First-principles data

compound; space group; method; remark; result
ScMnFe₅InSn₅; Cmmm, #65; r2SCAN; -; "largest atomic moment 3.34 μB; magnetisation 0.01 T; size of the spin polarisation at Fermi level 8 %; lead of parallel spins over the best other order -11 meV per magnetic atom"
Mn5Ge; Cmmm; revTPSS; -; "largest atomic moment 2.46 μB; magnetisation 0.00 T; size of the spin polarisation at Fermi level 0.00 %"
CuSiO₃; Pnma, #62; r²SCAN+U; the magnetic order is undecided; "largest atomic moment 0.74 μB; magnetisation 0.10 T; lead of parallel spins over the best other order 0.0 meV per magnetic atom"
Ti₂NbO₆; P4₂/mnm, #136; r2SCAN; -; "largest atomic moment 0.27 μB; magnetisation 0.12 T; size of the spin polarisation at Fermi level 90 %; lead of parallel spins over the best other order 12 meV per magnetic atom"